Simulation summary

According to rSCAN, the lithium silver fluoride LiAgF2 (space group R-3m, No. 166) (remark: doubtful: it includes the strain energy of another functional's geometry) has a formation energy of -2.1 eV per atom.
According to r2SCAN meta-GGA, intermetallic Zr2AgIn (space group I4/mmm, No. 139) has a formation energy of -0.2 eV per atom.
According to r2SCAN+rVV10, the strontium magnesium bismuth iodide SrMgBiI (space group R-3m, No. 166) has a formation energy of -1.2 eV per atom.
At the r2SCAN+U level, CuPd3O4 (space group Pmna) shows a formation energy of -0.7 eV per atom.
According to DFT-LDA, AlAs2In3P2 (space group Amm2, No. 38) (remark: doubtful: it includes the strain energy of another functional's geometry) has a formation energy of -0.3 eV per atom.
At the r2SCAN meta-GGA level, intermetallic Cu3AuIn (space group Imma, No. 74) shows a formation energy of 0.0 eV per atom.
At the DFT-LDA level, intermetallic SrAg3 (space group R-3m, No. 166) (remark: doubtful: it includes the strain energy of another functional's geometry) shows a formation energy of -0.1 eV per atom.
According to r2SCAN meta-GGA, CaSc2Cu9 (space group R-3m) has a formation energy of -0.2 eV per atom.